First-principles data

According to r²SCAN+U+rVV10, FrMoCl6 in C2/c has a principal component of the electric field gradient at the francium site of -5.80 ×10²¹ V/m², a ηQ(Fr) of 0.01, a principal component of the electric field gradient at the molybdenum site of 14.2 ×10²¹ V/m², a ηQ(Mo) of 0.55, an unsigned quadrupole coupling constant (QCC) of Mo of 7.54 MHz and a highest-frequency Mo NQR line of 2.15 MHz.
According to r²SCAN+rVV10, a TiAl3(101)/V2C(110) stack has a work of separation (WoS) of 4.91 J/m², a shortest nearest-neighbor distance across the interface of 2.46 Å and a V_CPD of 0.66 eV.
At the r²SCAN+rVV10 level, a ZrS(001)/SrO(100) stack (remark: this method failed a lab check: work of separation) shows a work of separation (WoS) of 0.806 J/m².
At the r2SCAN level, Al3PAs2 in I-4m2, #119 ((110) biaxial strain, ε = +1.6%) shows a lattice constant a of 3.968 Å, a lattice constant c of 17.07 Å, a ρ_calc of 3.235 g/cm^3, a mean NN distance of 2.433 Å, a shortest center-to-vertex distance in the Al coordination polyhedron of 2.405 Å and a largest Al–ligand distance in the first coordination shell of 2.460 Å.
According to r²SCAN+rVV10, LaPO4(001) with an Ir(111) overlayer has an interfacial separation of 2.02 Å.
According to r²SCAN+rVV10, AgCd2GaTe4 (silver cadmium gallium telluride) in I-42m, #121 has a shear modulus G of 15 GPa and a modulus of elasticity in tension of 41 GPa.
At the r²SCAN with spin–orbit coupling level, InGeSe3 in P-31m, #162 (remark: The undoped crystal's own electrons and holes change the coefficient by 10 μV/K or more up to 10¹⁸ per cm³ at 900 K, and the second set's often at heavier doping and lower temperature too. Those values hang on the gap, and on giving electrons and holes the same relaxation time. r2SCAN usually makes a gap too narrow. HSE06 gives these bands a gap of 1.38 eV) shows a S (undoped, 600 K) of -599 uV/K and a S (undoped, 900 K) of -401 uV/K.
At the r2SCAN level, MnInAlS4 (manganese indium aluminum sulfide) in Imma, #74 shows an unsigned quadrupole coupling constant (QCC) of In of 37.8 MHz, a highest-frequency In NQR line of 5.90 MHz, a principal component of the electric field gradient at the aluminum site of -0.77 ×10²¹ V/m², a ηQ(Al) of 0.84, an unsigned quadrupole coupling constant (QCC) of Al of 2.73 MHz and a highest-frequency Al NQR line of 0.741 MHz.